Calculated properties

Calculations on SrSiO3 [P-1] with r²SCAN+rVV10 yield a unit cell volume of 418.8 Å³ and a number of atoms in the cell of 30.
With r2SCAN, we obtain for BiGaO3 [#161] a unit-cell volume (hexagonal axes, Z = 6) of 364.8 Å³.